Compound & Symmetry & System & Theory & Remark & Result & experimental value \\
\hline
monoclinic B$_4$C (010) covered by cubic TaIr$_3$ (100) & - & - & r2SCAN+rVV10 & - & shortest distance across 1.96 Å & - \\
Mg$_2$Ga$_2$Se$_4$S & P-3m1, No. 164 & - & r2SCAN+rVV10 & - & band centre from the valence band top (filled shells, S 3p) -2.48 eV & - \\
RbPbCl$_3$ & R-3, No. 148 & +0.8% (11-20) biaxial strain & SevenNet-0+D3(BJ) (machine-learned potential) & - & energy relative to the unstrained cell 0.082 meV/atom; mean in-plane stress, positive in tension 0.053 GPa & - \\
γ-Bi$_2$MoO$_6$ & - & - & r2SCAN & - & elastic constant (C11) 114 GPa; elastic constant (C12) 40.1 GPa; elastic constant (C13) -5.7 GPa; elastic constant (C22) 96.5 GPa; elastic constant (C23) 17.8 GPa; elastic constant (C33) 101 GPa & - \\
Ba$_3$Ag$_2$Zn$_3$ & Cmcm, No. 63 & - & r2SCAN & - & states at the Fermi level per eV per atom of its element (Ba 5d) 1.15; states at the Fermi level per eV per atom of its element (Ag 4d) 0.033; states at the Fermi level per eV per atom of its element (Zn 3d) 0.004 & - \\
K$_3$AgAu$_2$Cl$_9$ & P-3m1, No. 164 & - & r2SCAN+rVV10 & - & electrons per atom (filled shells, Cl 3p) 5.5; band centre from the Fermi level (filled shells, Cl 3p) -3.07 eV & - \\
PdIn$_6$Ga$_2$O$_8$ & Fm-3m, No. 225 & - & r2SCAN + SOC & The undoped crystal's own electrons and holes change the coefficient by 10 μV/K or more up to 10¹⁸ per cm³ at 900 K, and the second set's often at heavier doping and lower temperature too. Those values hang on the gap, and on giving electrons and holes the same relaxation time. r2SCAN usually makes a gap too narrow. HSE06 gives these bands a gap of 1.86 eV; The holes are so heavy that they may hop rather than move in bands, which the calculation assumes & undoped Seebeck coefficient with scattering by density of states (900 K) -590 μV/K & - \\
SrZrO2S & P4mm & - & r2SCAN & - & energy above hull 103 meV/atom; cohesive energy 6.35 eV/atom; density 4.36 g/cm³ & - \\
CaBi$_2$O$_4$ (0001) surface & R-3m, No. 166 & - & r2SCAN+U & - & surface energy 0.04 J/m² & - \\
ScRe$_2$O$_6$ & P2$_1$/c, No. 14 & - & r2SCAN & - & resistivity times mean free path along worst axis 311 ×10⁻¹⁶ Ω m² & - \\
Sr$_2$AuSn & P4/mmm, No. 123 & - & r2SCAN & - & states at Fermi level with spin-orbit coupling 0.45 per eV per atom & - \\
La$_4$GaTeSe$_2$ & P2/m, No. 10 & - & r2SCAN+rVV10 & metallic, and in good metals electrons carry most of the heat & bulk over shear modulus 2.06; longitudinal sound speed 4.08 km/s; transverse sound speed 2.21 km/s; mean sound speed 2.47 km/s; Debye temperature 236 K; minimum lattice thermal conductivity 0.49 W/(m K) & - \\
Ba2TbReO6 & Fm-3m & - & r2SCAN & - & unscreened plasma energy of free electrons 1.73 eV; lowest plasmon 0.93 eV; width of clear window above plasmon 0.28 eV; sunlight absorbed by an opaque piece 77 %; daylight through a 10 nm film 97 %; mean interband ε2 from 800 to 2500 nm 2.6 & - \\
β-Ga$_2$O$_3$ & C2/m, No. 12 & - & HSE06+BSE & - & refractive index at 589 nm with excitons 1.977 & refractive index 1.93 \\
PdHfSe$_3$ & P-3m1, No. 164 & ISPIN = 1 & r2SCAN+rVV10 & - & density 7.98 g/cm³; cohesive energy 4.79 eV/atom; states at Fermi level 0.145 per eV per atom & - \\
ZnTiN2 & I-42d & electrons & r2SCAN + SOC & - & highest power factor over relaxation time (300 K) 3.6 ×10¹⁰ W/(m K² s); highest power factor over relaxation time (600 K) 9.7 ×10¹⁰ W/(m K² s); highest power factor over relaxation time (900 K) 17 ×10¹⁰ W/(m K² s) & - \\